Q: What does r2SCAN+rVV10 give for the Mössbauer hyperfine parameters of 121Sb in bismuth antimonide (Bi3Sb2) (space group Cm, #8)?
A: The mean isomer shift against InSb is -2.08 mm/s.